Crystal; Symmetry; System; Method; Remark; Result
orthorhombic MnCoPtNi; Pmmm; -0.75% biaxial strain in the (001) plane; DFT (r2SCAN); -; lowest optical phonon at the zone centre (negative if imaginary) 149.2 cm⁻¹
Co(0001) on KCl(110) (rock salt structure); -; -; r2SCAN+rVV10; this method failed a lab check: a work of adhesion's change between two substrates; "work of separation 0.510 J/m²; work of adhesion (at most twice the metal's surface energy) 0.507 J/m²; contact angle 143 degrees"
hexagonal SrZnOS; P6_3mc; at 300 K; DFT (r2SCAN); -; "frequency below which heat is carried in 100 nm grains (50%) 79 cm-1; frequency below which heat is carried in 100 nm grains (90%) 184 cm-1"
monoclinic Cu10Hg3Zn2Sn5S20 (11-4); C2; terminated by Hg3Zn2Sn5S10 over Cu10S10; DFT (r2SCAN); -; work function 5.25 eV
tetragonal La2Pd2In (201); P4/mbm; -; the study of adsorption in HSE06 (starting from r2SCAN's structures); -; "adsorption energy of H by HSE06 -0.48 eV; adsorption energy of S by HSE06 -2.174 eV; adsorption energy of H less that of S by HSE06 1.70 eV"
orthorhombic Ca3SiO; Imma; interstitial H atom, in the growth that favours it most; r2SCAN with HSE06 band edges; further charges may be stable; formation energy with Fermi level in mid gap 1.04 eV
Y5HfN5; C2/m; -; DFT (r2SCAN); -; phonon-limited resistivity at 300 K along the best direction in r2SCAN 31.36 μΩ cm
CuGaTeS; Cc; N on Te's site, in the growth that favours it most; r2SCAN with HSE06 band edges; -; "formation energy with Fermi level at valence band top (charge 0) 2.92 eV; formation energy with Fermi level at valence band top (charge -1) 2.96 eV"
orthorhombic LaHf2Sn; Cmcm; -; DFT (r2SCAN); -; magnetic moment 0.00 μB/atom
trigonal Sc3ZrSn2N2; P3m1; -; DFT (r2SCAN); -; "plasma frequency 4.00 eV; rms Fermi velocity 5.30 ×10⁵ m/s; resistivity times mean free path 18.3 ×10⁻¹⁶ Ω m²; lowest plasma frequency 2.01 eV; highest plasma frequency 4.68 eV; resistivity times mean free path along best axis 13.9 ×10⁻¹⁶ Ω m²"
orthorhombic Mn2FeNi; Pmm2; at 6 GPa; DFT-PBEsol; -; lowest optical phonon at the zone centre (negative if imaginary) 153.4 cm⁻¹
KBeP3O9; P212121; -; DFT (r2SCAN); -; "rms displacement along one axis at 0 K (K) 0.067 Å; rms displacement along one axis at 0 K (Be) 0.061 Å; rms displacement along one axis at 0 K (P) 0.043 Å; rms displacement along one axis at 0 K (O) 0.062 Å"